Simulation summary

TiRh4 in I4/m
functional: r2SCAN meta-GGA
absorption of a small sphere in water (400 to 700 nm): 6.6 μm²/μm³
absorption of a small sphere in water (700 to 1350 nm): 2.0 μm²/μm³

CaBe2Ge2-type LaIr2Si2
functional: r2SCAN meta-GGA
absorption of a small sphere in water (400 to 700 nm): 17 μm²/μm³
absorption of a small sphere in water (700 to 1350 nm): 5.8 μm²/μm³